DFT results

formula & symmetry & functional & inverse range of the screening [Å⁻¹] \\
\hline
Cd$_{3}$HgTl$_{2}$Te$_{5}$ & Cm, #8 & a fit to the RPA's screening (on r2SCAN's bands) & 1.13 \\